Calculated properties

ZnCuF₄ (#15), calculated at 300 K
functional: DFT (r2SCAN)
a-axis κph within one 100 nm crystallite: 3.0 W/m·K
intragrain lattice thermal conductivity along b for a grain size of 100 nm: 1.4 W/m·K
lattice thermal conductivity κL of an individual 100 nm crystallite along the c axis: 2.7 W/m·K

C₂H₉AsN₄O₄S (#2)
functional: r2SCAN+rVV10
average atomic basin volume of carbon from Bader analysis: 5.9 Å3
average atomic basin volume of hydrogen from Bader analysis: 2.4 Å3
average atomic basin volume of arsenic from Bader analysis: 7.9 Å3
average atomic basin volume of oxygen from Bader analysis: 17.1 Å3
average atomic basin volume of nitrogen from Bader analysis: 16.1 Å3
average atomic basin volume of sulfur from Bader analysis: 33.3 Å3

Cu₂RbBr₃ (#63)
functional: r2SCAN+rVV10
theoretical energy gap: 2.13 eV

C₉H₁₆N₂O₇S (#4)
functional: r2SCAN + spin-orbit coupling
SOC-induced valence-band spin splitting: 0.00 meV
spin splitting of the conduction band: 0.00 meV

NbCe₂KO₆ (#12)
functional: r2SCAN+U shifted to the HSE06 gap
refractive index n along [010] at λ = 589 nm: 2.02
refractive index for 589 nm light polarised parallel to the c-axis: 2.02
refractive index along a* (λ = 589 nm): 2.05

tetragonal TaAgO₃, hole-type charge carriers
functional: r2SCAN + spin-orbit coupling
max. power factor/τ (T = 300 K): 15 ×10¹⁰ W/(m K² s)
max. power factor/τ (T = 600 K): 38 ×10¹⁰ W/(m K² s)
max. power factor/τ (T = 900 K): 45 ×10¹⁰ W/(m K² s)

SnTa₄As₅ (#8)
functional: PET-MAD, harmonic, on a structure that the potential relaxed and DFT didn't
wavenumber of the lowest-lying q = 0 optical phonon computed with an ML potential (negative for an unstable mode): 6 1/cm
highest Γ-point phonon frequency without LO-TO splitting (machine-learning potential): 267 1/cm
lowest vibrational wavenumber among modes that double the unit cell (machine-learned force field, negative when imaginary): -28 1/cm
most negative phonon frequency (MLIP, 0 if no imaginary modes): -28 1/cm
maximum phonon frequency (machine-learning potential): 267 1/cm

Th₂BiO₂ (#139)
functional: DFT (r2SCAN)
mass density: 11.05 g/cm³
energy above the lowest-energy combination of other phases: -17 meV atom⁻¹
E_coh: 6.80 eV/atom
total density of states (TDOS) at EF: 0.02 per eV per atom

PtPdB (#8)
functional: HISS
remark: doubtful: it includes the strain energy of another functional's geometry
relative energy vs. Pmn21 ordering: -1.397 meV atom⁻¹

ZrIBr (#160)
functional: DFT (r2SCAN)
formation energy per atom: -1.23 eV/atom

NpSrK₂Br₈ (#10)
functional: r2SCAN+rVV10
theoretical energy gap: 1.39 eV

Ti₂PS₁₀ (#18)
functional: r2SCAN+rVV10
Vzz(P): -3.00 ×10²¹ V/m²
(Vxx − Vyy)/Vzz at the P site: 0.90

SrCaSnP₂O₈ (#11)
functional: DFT (r2SCAN)
b-axis hole effective mass: 4.2 m_e

y-Y₂Si₂O₇
functional: r2SCAN shifted to the HSE06 gap
static index of refraction (electronic only): 1.71
ε∞: 2.94
n(589 nm): 1.73
double refraction at long wavelengths: 0.017
birefringence (λ = 589 nm): 0.018
Abbe number Vd: 61
experiment: Y2Si2O7 (phase not stated): refractive index 1.731 (at 589 nm, least principal value)

PdRh₃Fe₄ (#229), transition: Curie
functional: r2SCAN linear response
Curie temperature TC in the mean-field approximation (linear-response method): 860 K
θCW (linear response): 860 K

Cs (#141)
functional: DFT (r2SCAN)
(Vxx − Vyy)/Vzz at the Cs site: 0.00